Q: What does r2SCAN give for Mg<sub>2</sub>PdGa<sub>3</sub> [Pmm2, #25]?
A: The atomic volume is 17 A^3/atom.